First-principles data

## LaCu2As2O4Te2 [C2/m]
DFT-r2SCAN results
unscreened free-carrier plasma energy ħω_p: 1.91 eV
smallest eigenvalue of the unscreened plasma frequency tensor: 0.10 eV
lowest-energy plasmon: 1.09 eV
width of the transparent window on the high-energy side of the plasmon: 0.90 eV
percentage of solar radiation absorbed by an opaque slab: 69 %

## InAsP (P content 25%)/InAlAs (In content 37.5%) heterojunction, pseudomorphic on InAs₀.₂₅P₀.₇₅(001)
HSE06+SOC results
band offset CBM(In₀.₃₇₅Al₀.₆₂₅As) − CBM(InAs₀.₇₅P₀.₂₅): 0.723 eV
band offset VBM(InAs₀.₇₅P₀.₂₅) − VBM(In₀.₃₇₅Al₀.₆₂₅As): 0.222 eV
calculated energy gap of InAs₀.₇₅P₀.₂₅: 0.564 eV
calculated energy gap of In₀.₃₇₅Al₀.₆₂₅As: 1.51 eV